Calculated properties

r²SCAN+rVV10 predicts that Bi1 Br6 Ir1 (No. 5) has an electric field gradient (EFG) V_zz at bismuth nuclei of 13.5 ×10²¹ V/m², an asymmetry parameter of the electric field gradient at Bi of 0.15, a Bi quadrupolar coupling constant C_Q (absolute value) of 138 MHz and a highest nuclear quadrupole resonance frequency of bismuth of 23.0 MHz.
r²SCAN gives Ni5 Si2 (No. 66) an electric field gradient (EFG) V_zz at silicon nuclei of -2.07 ×10²¹ V/m² and an asymmetry parameter of the electric field gradient at Si of 0.06.